{"compound": "BaMn₂As₂ (barium manganese arsenide)", "space_group": "I4/mmm", "method": "r²SCANh", "cell volume V [Å³]": 239.1, "number of formula units Z": 2, "volume per atom [Å³]": 23.91}